Q: What does WC give for GeSi2N4 [#74]?
A: The conventional cell volume is 249.4 Å³ and the number of formula units Z is 4.

Q: What does r²SCAN give for Ag2AsS3 [#44]?
A: The cell volume is 268.1 Å³ and the number of atoms in the cell is 12.